Formula	Symmetry	Method	Result
PN9S	P21/c	r²SCAN+rVV10	volume of the unit cell (44 atoms) 695.6 Å³
Al4 Ba1 Pb1 Se4 Te4	C222	vdW-DF-C09	volume of the unit cell (28 atoms) 847.9 Å³; volume per atom 30.28 Å³
Au6 Rb2 S1 Se3	Cm	r2SCAN meta-GGA	volume of the unit cell 703.4 Å³; number of formula units Z 2
Au1 In4	Ccce	DFT (PBEsol)	volume of the unit cell 484.5 Å³; number of formula units Z 4
Ge1 Hf1 S8 Si2	P3m1	MACE-MPA-0 (machine-learned potential)	volume of the unit cell (12 atoms) 518.6 Å³; volume per atom 43.22 Å³
O6 Si2 Sn1	C222	rigid-ion Morse (force field)	volume of the unit cell (18 atoms) 302.5 Å³
tetragonal Pt2Si	-	r2SCAN meta-GGA	volume of the unit cell (Z = 2) 92.86 Å³
Ge2 Mo1	P6222	vdW-DF3-opt1	volume of the unit cell 135.2 Å³; number of atoms in the cell 9
Al2 Ca1 S6 Ta1	P-1	r2SCAN meta-GGA	volume of the unit cell 1803 Å³; number of formula units Z 8; volume per atom 22.54 Å³
Ge1 Si7	P-43m	r2SCAN meta-GGA	volume of the unit cell (8 atoms) 163.6 Å³
Ag1 La1 Sb2	P4/nmm	DFT (PBEsol)	volume of the unit cell (8 atoms) 204.0 Å³
Ag1 Ba1 Ga3	I4mm	PET-OMat-S (machine-learned potential)	volume of the unit cell 238.9 Å³; number of atoms in the cell 10
MoB4	P63/mmc	r2SCAN meta-GGA	volume of the unit cell (10 atoms) 82.30 Å³
TiFe3Ge8	C222	DFT-LDA	volume of the unit cell 338.0 Å³; number of atoms in the cell 24
Mo1 Te4 Ti1	Pmma	r²SCAN+rVV10	volume of the unit cell 311.9 Å³; number of formula units Z 2
Li3 Ni4 Sc8 Zn1	I4/mmm	r2SCAN meta-GGA	volume of the unit cell (Z = 2) 576.3 Å³; volume per atom 18.01 Å³
Ge1 Pd6 Si2	P-62m	r2SCAN meta-GGA	volume of the unit cell 130.6 Å³; number of atoms in the cell 9
Ca3 Ge1 Pt8	R3m	r2SCAN meta-GGA	volume of the unit cell (hexagonal axes) 672.1 Å³; number of formula units Z 3
Co3 Ge2 Si1 Ta3	P-6	DFT (PBEsol)	volume of the unit cell (9 atoms) 122.1 Å³
Pb1 Po2 Sn1	R-3m	PET-MAD-S 1.6 (machine-learned potential)	volume of the unit cell (hexagonal axes) 429.2 Å³; number of atoms in the cell 12
Al2 Se3	Cmc21	DFT-LDA	volume of the unit cell (20 atoms) 444.2 Å³
L10 CoNi	P4/mmm	r2SCAN meta-GGA	volume of the unit cell 21.25 Å³; number of formula units Z 1
Cd2 Hg1 Li3 Sb3	I-4m2	r2SCAN meta-GGA	volume of the unit cell 448.4 Å³; number of atoms in the cell 18; volume per atom 24.91 Å³
Hf2 N1 Si1	P63/mmc	HSE12s+SOC	volume of the unit cell 117.7 Å³; number of formula units Z 2